DFT results

When NbSnS2Se2 (space group P-1) is calculated with PBEsol+DMFT, the electronic heat capacity coefficient γ is 7.914 mJ/(mol K²).
When the (0001) surface of Co2AuSn4 (space group R-3m) (9.0 Å film) is calculated with PBEsol+DMFT, the electronic heat capacity coefficient γ is 10.255 mJ/(mol K²).
When TaNbMo₂ (space group P4/mmm, no. 123) is calculated with PBEsol+DMFT, the electronic heat capacity coefficient γ is 5.700 mJ/(mol K²).
We ran PBEsol+DMFT on a TiCo₃Al₂(010) slab (space group Cmmm, no. 65) (12.2 Å film) and found that its electronic heat capacity coefficient γ is 12.420 mJ/(mol K²).
We ran PBEsol+DMFT on IrCoCu₂Al₆ (space group P3m1, no. 156) and found that its electronic heat capacity coefficient γ is 5.72 mJ/(mol K²).
When Ti₂P (space group Pnma, no. 62) is calculated with PBEsol+DMFT, the electronic heat capacity coefficient γ is 8.289 mJ/(mol K²).
We ran PBEsol+DMFT on NbW2Au3 (space group P4/mmm) and found that its electronic heat capacity coefficient γ is 13.020 mJ/(mol K²).
We ran PBEsol+DMFT on LaCoAl (space group C2/m, no. 12) and found that its electronic heat capacity coefficient γ is 7.074 mJ/(mol K²).
We ran PBEsol+DMFT on A15 V3Ir (space group Pm-3n) and found that its electronic heat capacity coefficient γ is 7.704 mJ/(mol K²).
When TiWNbC₃ (space group P3m1, no. 156) is calculated with PBEsol+DMFT, the electronic heat capacity coefficient γ is 5.352 mJ/(mol K²).
When YNi₂Al₃ (space group P6/mmm, no. 191) is calculated with PBEsol+DMFT, the electronic heat capacity coefficient γ is 8.070 mJ/(mol K²).
We ran PBEsol+DMFT on TiCo₄Al₃ (space group I4/mmm, no. 139) and found that its electronic heat capacity coefficient γ is 26.328 mJ/(mol K²).
We ran PBEsol+DMFT on a CoPtSi(110) slab (space group F4̄3m, no. 216) (3.9 Å film) and found that its electronic heat capacity coefficient γ is 95.31 mJ/(mol K²).
We ran PBEsol+DMFT on W₂Nb₂C₃ (space group C2/m, no. 12) and found that its electronic heat capacity coefficient γ is 7.049 mJ/(mol K²).
When NiTaF6 (space group I4/mmm) is calculated with PBEsol+DMFT, the electronic heat capacity coefficient γ is 83.68 mJ/(mol K²).
We ran PBEsol+DMFT on TiTa₂W₃ (space group Cmm2, no. 35) and found that its electronic heat capacity coefficient γ is 15.978 mJ/(mol K²).
When ErCoC (space group P4₂/mmc, no. 131) is calculated with PBEsol+DMFT, the electronic heat capacity coefficient γ is 16.065 mJ/(mol K²).
We ran PBEsol+DMFT on layered perovskite Sr2RuO4 (space group I4/mmm) (at 10 GPa) and found that its electronic heat capacity coefficient γ is 15.281 mJ/(mol K²). When Sr2RuO4 (K2NiF4-type, I4/mmm) at ambient pressure is measured, the Sommerfeld coefficient is 38.99 mJ/(mol K²) (specific heat).
When Ni₇CuN₂ (space group P4/mmm, no. 123) (on the lattice of Mn7CuN2) is calculated with PBEsol+DMFT, the electronic heat capacity coefficient γ is 125.7 mJ/(mol K²).
We ran PBEsol+DMFT on V₃MoAl₂C₂ (space group P3m1, no. 156) and found that its electronic heat capacity coefficient γ is 12.688 mJ/(mol K²).
We ran PBEsol+DMFT on RuCo₂Ni (space group Cm, no. 8) (at 8 GPa) and found that its electronic heat capacity coefficient γ is 31.340 mJ/(mol K²).
We ran PBEsol+DMFT on a Mg₃La₄Co₂(110) slab (space group P2/m, no. 10) (6.6 Å film) and found that its electronic heat capacity coefficient γ is 22.311 mJ/(mol K²).
We ran PBEsol+DMFT on MoCl₄ (space group C2/m, no. 12) and found that its electronic heat capacity coefficient γ is 13.940 mJ/(mol K²).
We ran PBEsol+DMFT on NbO₂ (space group P4₂/mnm, no. 136) (on the lattice of TiO2) and found that its electronic heat capacity coefficient γ is 5.115 mJ/(mol K²).
When a PdPS(001) slab (space group P2₁3, no. 198) (5.8 Å film) is calculated with PBEsol+DMFT, the electronic heat capacity coefficient γ is 2.637 mJ/(mol K²).
When IrRh₃Co₄Al₈ (space group P4/mmm, no. 123) is calculated with PBEsol+DMFT, the electronic heat capacity coefficient γ is 21.28 mJ/(mol K²).
We ran PBEsol+DMFT on Ni₅Si (space group P6̄2m, no. 189) and found that its electronic heat capacity coefficient γ is 21.186 mJ/(mol K²).
When RuCoNi₃Ag₃ (space group P1, no. 1) is calculated with PBEsol+DMFT, the electronic heat capacity coefficient γ is 133.28 mJ/(mol K²).
We ran PBEsol+DMFT on La₂Rh₄CoNiB₂ (space group I4/mmm, no. 139) and found that its electronic heat capacity coefficient γ is 20.32 mJ/(mol K²).
We ran PBEsol+DMFT on Mo₂SiGe (space group Amm2, no. 38) and found that its electronic heat capacity coefficient γ is 6.092 mJ/(mol K²).
When C15 TaCr₂ is calculated with PBEsol+DMFT, the electronic heat capacity coefficient γ is 8.862 mJ/(mol K²).
We ran PBEsol+DMFT on L12 PtNi₃ (space group Pm3̄m, no. 221) (+2% biaxial strain in the (111) plane, other dimensions held) and found that its electronic heat capacity coefficient γ is 43.68 mJ/(mol K²).